Calculated properties

Crystal & Symmetry & System & Method & Result \\
\hline
Zr$_{4}$Rh$_{7}$Si$_{6}$ & No. 229 & - & r2SCAN & D(E$_{F}$) 0.32 per eV per atom \\
TlTbS$_{2}$ & No. 166 & (10$\bar{1}$10) surface, terminated by S over TlTb & r²SCAN+rVV10 & displacement of surface sulfur atoms away from the middle of the slab -0.09 Å \\